Calculated properties

1. Sc4Pd2Ga5 (P2/m): r2SCAN meta-GGA states at the Fermi level 0.51 per eV per atom
2. Ru5Ir3 (Cmmm): r2SCAN meta-GGA states at the Fermi level 0.86 per eV per atom